Simulation summary

According to r2SCAN shifted to the HSE06 gap, LaPO4 in P21/c has a direct absorption onset at α = 1 μm⁻¹ of 7.69 eV, a theoretical absorption onset relative to the band gap of 0.20 eV, a direct absorption onset at α = 10 μm⁻¹ of 7.89 eV, a direct absorption coefficient at 589 nm of 0.00 per μm and a η_max of an ideal 0.5 μm thick solar cell (direct transitions only) of 0.0 %.